Calculated properties

Cu2SiSe4 (space group I-42m), (101) surface, 14.2 Å film; PBEsol+DMFT; electronic specific-heat coefficient γ 11.116 mJ/(mol K²)
TmNiSb (space group F-43m), (110) surface, 4.4 Å film; PBEsol+DMFT; electronic specific-heat coefficient γ 2.184 mJ/(mol K²)
tetragonal Au1 Ni1 Ta1 Ti1 (space group P4mm); PBEsol+DMFT; electronic specific-heat coefficient γ 5.184 mJ/(mol K²)
orthorhombic Ag1 Ba4 Ni1 O8 (space group Cmmm), -1% strain applied along the [100] axis; PBEsol+DMFT; electronic specific-heat coefficient γ 3.81 mJ/(mol K²)
tetragonal Al1 Ni12 P3 (space group P4/mmm); PBEsol+DMFT; electronic specific-heat coefficient γ 26.48 mJ/(mol K²)
hcp Fe (space group P63/mmc); PBEsol+DMFT; electronic specific-heat coefficient γ 4.307 mJ/(mol K²); vs observed: Fe (Im-3m): Sommerfeld coefficient = 5.02 mJ/(mol K²) (low-temperature linear term, rough value)
cubic B1 Ni6 Sn2(111) surface (space group Fm-3m), 17.4 Å slab; PBEsol+DMFT; electronic specific-heat coefficient γ 19.116 mJ/(mol K²)
orthorhombic Ag1 Cu1 O2 (space group Pmmm); PBEsol+DMFT; electronic specific-heat coefficient γ 8.844 mJ/(mol K²)
tetragonal Al5 Fe4 Ir1(110) surface (space group P4/mmm), 6.1 Å slab; PBEsol+DMFT; electronic specific-heat coefficient γ 127.6 mJ/(mol K²)
Y3NiIn5 (space group P-62m), (10-10) surface, 6.4 Å film; PBEsol+DMFT; electronic specific-heat coefficient γ 25.497 mJ/(mol K²)
trigonal Mo1 S6 Sn1 Ti1 (space group P3m1); PBEsol+DMFT; electronic specific-heat coefficient γ 5.121 mJ/(mol K²)
orthorhombic C3 Si2 V1 (space group Cmc2₁), constrained to the MoSi₂C₃ lattice; PBEsol+DMFT; electronic specific-heat coefficient γ 15.270 mJ/(mol K²)
tetragonal Co4 Pt1 Sc5 (space group P4/mmm); PBEsol+DMFT; electronic specific-heat coefficient γ 29.05 mJ/(mol K²)
tetragonal Cu4 Ti3 (space group I4/mmm), +2% equibiaxial strain in (001), other strain components zero; PBEsol+DMFT; electronic specific-heat coefficient γ 15.883 mJ/(mol K²)
hexagonal C1 Fe2 Ga1 (space group P-6m2), -3% equibiaxial strain in (10-10), other strain components zero; PBEsol+DMFT; electronic specific-heat coefficient γ 25.776 mJ/(mol K²)
RuB (ruthenium monoboride), thin film exposing the (11-20) face, ~7 Å thick, outermost Ru replaced by Os; PBEsol+DMFT; electronic specific-heat coefficient γ 3.496 mJ/(mol K²)